formula & space group & method & result \\
\hline
TaGeC2 & P6_3mc & LDA & cell volume V (Z = 2) 102.7 Å³ \\
bismuth oxytelluride & I4/mmm & rev-vdW-DF2 & cell volume V (Z = 2) 204.5 Å³; volume per atom 20.45 Å³ \\
W3MoS8 & Imm2 & PBE+D3(BJ) & cell volume V (24 atoms) 417.7 Å³ \\
Zr2TiCu3 & P4/mmm & HSE12s & cell volume V (6 atoms) 100.7 Å³; volume per atom 16.79 Å³ \\
MnPt5 & C2/m & r²SCAN & cell volume V 181.4 Å³; number of formula units Z 2 \\
Re3FeIr2 & P-6m2 & r²SCAN & cell volume V (Z = 1) 84.18 Å³; volume per atom 14.03 Å³ \\
Cr7TcN16 & P-6m2 & r²SCAN & cell volume V (Z = 1) 193.0 Å³ \\
Ti4NiCu & P4/mmm & HSE06 & cell volume V 89.17 Å³; number of atoms in the cell 6 \\
Ba2IrPtN & P4/mmm & r2SCAN+rVV10 & cell volume V (5 atoms) 120.2 Å³ \\
molybdenum dioxydifluoride & Cmcm & r2SCAN+rVV10 & cell volume V 252.4 Å³; number of atoms in the cell 20 \\
Sr2LuSbO6 & C2/m & r²SCAN & cell volume V (20 atoms) 275.0 Å³ \\
caesium hexafluoroplatinate(IV) & P-3m1 & optB88-vdW & cell volume V 165.6 Å³; number of formula units Z 1 \\